Simulation summary

Compound  Symmetry  Case  Method  Thermopower at 600 K for a doping level of 1e+18 cm⁻³ [μV/K]  Thermopower at 600 K for a doping level of 1e+19 cm⁻³ [μV/K]  Thermopower at 600 K for a doping level of 1e+20 cm⁻³ [μV/K]
SnGeO4  I41md  electrons  r2SCAN + SOC  -398  -209  -68